crystal  symmetry  theory  K0 [GPa]
La2Ir4GaSi3  P-4m2, No. 115  DFT (r2SCAN)  172
Cu12AlGe3  Im-3m, No. 229  PET-OMAD-S (machine-learned potential)  127
SrLaMgNbO6  Pc  DFT (r2SCAN)  148
NaAl(SO4)2  C2/m, No. 12  DFT (r2SCAN)  51
BaPd2Se4  P21/m, No. 11  r2SCAN+rVV10  46
Cs4Ca4AsPSb2  I4mm, No. 107  DFT (r2SCAN)  20
La2HfPt3Ge4  P-4m2, No. 115  DFT (r2SCAN)  123
Sr3CuGe2  Pnma  r2SCAN+rVV10  38
Sb2Si3S6  I-43m, No. 217  r2SCAN+rVV10  33
BiSc3Te2  P-3m1, No. 164  r2SCAN+rVV10  68
C18H10Te2  P21/c, No. 14  rVV10  13
Ba2SrSO6  Fm-3m, No. 225  DFT (PBEsol)  126
GeVO2  C2/m, No. 12  r2SCAN+U  132
BiGaAlSe4  P4/nnc, No. 126  r2SCAN+rVV10  26
Hf3Ti7Ga3Sb3  P-62m  DFT (r2SCAN)  125
SrBiSb  P21/m, No. 11  r2SCAN+rVV10  35